DFT results

At the r2SCAN level, YP2 in P21/c shows a unit cell volume of 238.0 Å³ and a number of atoms in the cell of 12.

At the HSE06 level, ScAgZn2 in F-43m, No. 216 shows a volume of the unit cell (Z = 4) of 272.6 Å³.

At the PBEsol level, CsK2Br3 in Immm, No. 71 shows a cell volume V (Z = 2) of 470.0 Å³.

According to mBEEF, YCu3P in P4mm, No. 99 has a cell volume (Z = 1) of 76.34 Å³ and a volume per atom of 15.27 Å³.

At the r2SCAN level, AuSn in P-6m2, No. 187 shows a unit cell volume (2 atoms) of 48.43 Å³ and a volume per atom of 24.22 Å³.

According to LDA, RbLiCl2 in Cmcm, No. 63 has a conventional cell volume of 388.9 Å³, a number of formula units Z of 4 and a volume per atom of 24.31 Å³.

According to PBE+D3(BJ), tetragonal rutile SnO2 has a volume of the unit cell (6 atoms) of 76.73 Å³.

At the r2SCAN level, Zr3O2 in R-3c, No. 167 shows a conventional cell volume (hexagonal axes) of 431.7 Å³ and a number of atoms in the cell of 30.

At the optB86b-vdW level, fluorite-type SrCl2 in Fm-3m shows a unit cell volume of 335.8 Å³ and a number of formula units Z of 4.

According to r²SCAN+rVV10, AgSCl5 in Imma has a unit-cell volume (Z = 4) of 767.2 Å³.

According to vdW-DF3-opt1, Rb2LaAgI6 in P-3m1, No. 164 has a unit cell volume (10 atoms) of 416.5 Å³ and a volume per atom of 41.65 Å³.

According to N12, Cu2Si in Immm, No. 71 has a volume of the conventional unit cell (6 atoms) of 72.57 Å³.

At the r²SCAN+rVV10 level, Hf3ZrSe8 in P-3m1, No. 164 shows a cell volume of 303.9 Å³ and a number of atoms in the cell of 12.

According to r²SCAN+U, CaLaMn2O6 in Pmn21, No. 31 has a unit-cell volume of 224.8 Å³ and a number of atoms in the cell of 20.

At the r2SCAN level, Cd3Se2S in F222, No. 22 shows a conventional cell volume (24 atoms) of 665.2 Å³ and a volume per atom of 27.71 Å³.

According to MACE-MPA-0 (machine-learned potential), ZnCdGa4O8 in F-43m, No. 216 has a volume of the conventional unit cell of 635.9 Å³ and a number of formula units Z of 4.